DFT results

[r2SCAN50] Ge₄SeTe₃ (Cmmm): cell volume = 403.1 Å³, number of formula units Z = 2
[HSE06 hybrid DFT] AlTiO₆As (C2): unit cell volume (Z = 4) = 457.2 Å³, volume per atom = 12.70 Å³
[r2SCAN+SOC] TlAgCs₂F₆ (Fm-3m): unit cell volume (40 atoms) = 767.5 Å³, volume per atom = 19.19 Å³
[vdW-DF2] KSb (P2₁/c): volume of the conventional unit cell = 656.2 Å³, number of formula units Z = 8
[EAM (force field)] Cu₃Ti₂Mg (P4/mmm) (remark: doubtful: it relaxed to a cell whose proportions differ from the given one's by over 8%): unit cell volume = 95.35 Å³, number of formula units Z = 1
[DFT (PBEsol)] Ca₂NCl (P6₃/mmc): volume of the unit cell = 147.9 Å³, number of atoms in the cell = 8, volume per atom = 18.49 Å³
[MACE-MPA-0 (machine-learned potential)] NiHfSi₄ (R-3m): unit cell volume (hexagonal axes) = 279.5 Å³, number of atoms in the cell = 18
[r2SCANh] Sn₅AuIr₄MoSc₄Li₅ (I-4): cell volume V (40 atoms) = 659.6 Å³
[r2SCAN meta-GGA] YPt4In6 (I-42m): unit cell volume (22 atoms) = 484.9 Å³
[DFT (PBEsol)] PbCdAu₆ (Pmm2): volume of the conventional unit cell = 148.5 Å³, number of atoms in the cell = 8
[r2SCAN meta-GGA] ScLaO₃ (P3m1): conventional cell volume = 69.44 Å³, number of formula units Z = 1
[r2SCAN meta-GGA] Al₃Mo₂Sr₃ (Pmmn): conventional cell volume = 937.6 Å³, number of atoms in the cell = 32
[AM05] Zn₂Pb₂S₃Te (Amm2): conventional cell volume = 437.2 Å³, number of atoms in the cell = 16
[DFT (PBE)] NbTaLi₂O₆ (C2): unit cell volume = 249.9 Å³, number of atoms in the cell = 20
[DFT (PBE)] Mn₆TbGe₆ (P6/mmm): unit cell volume = 189.9 Å³, number of formula units Z = 1
[EAM (force field)] Cu₂Al₂Ti (R-3m): cell volume V (hexagonal axes, Z = 3) = 228.7 Å³